{"formula": "LaRhSe3", "sg": "Pnma", "xc": "DFT (r2SCAN)", "volume of the unit cell (20 atoms) [Å³]": 446.0}
{"formula": "Be5Rh6Ta", "sg": "Immm, No. 71", "xc": "DFT (r2SCAN)", "volume of the unit cell (24 atoms) [Å³]": 278.6}
{"formula": "CoNiPt2", "sg": "P-6m2", "xc": "hybrid DFT (HSE06)", "volume of the unit cell [Å³]": 112.1, "number of atoms in the cell": 8, "volume per atom [Å³]": 14.02}
{"formula": "ZrB", "sg": "R-3m, No. 166", "xc": "r2SCAN+D4", "volume of the unit cell (hexagonal axes) [Å³]": 166.0, "number of atoms in the cell": 12, "volume per atom [Å³]": 13.83}
{"formula": "Sc3RuAl3Sn2", "sg": "P-62m", "xc": "DFT (PBEsol)", "volume of the unit cell [Å³]": 172.3, "number of atoms in the cell": 9}
{"formula": "La5As4Bi", "sg": "R-3m, No. 166", "xc": "DFT (PBEsol)", "volume of the unit cell (hexagonal axes, 30 atoms) [Å³]": 891.6, "volume per atom [Å³]": 29.72}
{"formula": "MgHgCdO3", "sg": "Cc, No. 9", "xc": "MACE-MPA-0 (machine-learned potential)", "volume of the unit cell [Å³]": 376.1, "number of formula units Z": 4, "volume per atom [Å³]": 15.67}
{"formula": "InAgPCl", "sg": "P3m1, No. 156", "xc": "DFT (PBE)", "volume of the unit cell [Å³]": 108.8, "number of formula units Z": 1, "volume per atom [Å³]": 27.20}
{"formula": "TiZnCu2S2Se2", "sg": "Ama2, No. 40", "xc": "DFT (PBEsol)", "volume of the unit cell [Å³]": 631.9, "number of formula units Z": 4}
{"formula": "Ni2LaGe", "sg": "P63/mmc, No. 194", "xc": "DFT (r2SCAN)", "volume of the unit cell [Å³]": 144.5, "number of atoms in the cell": 8}
{"formula": "Al2RbKAs2O", "sg": "P-1, No. 2", "xc": "hybrid DFT (HSE06)", "volume of the unit cell [Å³]": 331.2, "number of atoms in the cell": 14}
{"formula": "Ag2BiNbO6", "sg": "R3", "xc": "MACE-MPA-0 (machine-learned potential)", "volume of the unit cell (hexagonal axes) [Å³]": 430.7, "number of atoms in the cell": 30}
{"formula": "Cu3RhLa4", "sg": "Pmm2, No. 25", "xc": "BEEF-vdW", "volume of the unit cell [Å³]": 204.5, "number of formula units Z": 1, "volume per atom [Å³]": 25.56}
{"formula": "Pd3ZnO4", "sg": "Pm-3n", "xc": "SevenNet-0 (machine-learned potential)", "volume of the unit cell (Z = 2) [Å³]": 191.3, "volume per atom [Å³]": 11.95}
{"formula": "AlScN2", "sg": "P4/mmm, No. 123", "xc": "LAK", "volume of the unit cell [Å³]": 40.87, "number of formula units Z": 1}
{"formula": "BiKF6", "sg": "R-3, No. 148", "xc": "PBE0", "volume of the unit cell (hexagonal axes, Z = 3) [Å³]": 601.9, "volume per atom [Å³]": 25.08}
{"formula": "RbCsBrI", "sg": "P4/mmm, No. 123", "xc": "PET-OMAD-S (machine-learned potential)", "volume of the unit cell [Å³]": 194.3, "number of formula units Z": 1}
{"formula": "PtNi", "sg": "P-6m2, No. 187", "xc": "MACE-MPA-0 (machine-learned potential)", "volume of the unit cell [Å³]": 27.24, "number of formula units Z": 1}
{"formula": "Zn2BeMnO4", "sg": "I-42m, No. 121", "xc": "hybrid DFT (HSE06)", "volume of the unit cell (Z = 2) [Å³]": 170.6, "volume per atom [Å³]": 10.66}
{"formula": "hexagonal ZrO", "sg": "P-62m, No. 189", "xc": "DFT (PBEsol)", "volume of the unit cell (Z = 3) [Å³]": 75.65}
{"formula": "Rb4As3", "sg": "Cmcm, No. 63", "xc": "r2SCAN+rVV10", "volume of the unit cell [Å³]": 1007, "number of formula units Z": 4}
{"formula": "HgLi2K3F8", "sg": "P-3m1, No. 164", "xc": "DFT (r2SCAN)", "volume of the unit cell (14 atoms) [Å³]": 220.9}
{"formula": "MnNd2BaS5", "sg": "I4/mcm, No. 140", "xc": "DFT (r2SCAN)", "volume of the unit cell (Z = 4) [Å³]": 862.2}
{"formula": "Y2Ba2S5", "sg": "P21/m, No. 11", "xc": "hybrid DFT (HSE06)", "volume of the unit cell [Å³]": 496.3, "number of atoms in the cell": 18, "volume per atom [Å³]": 27.57}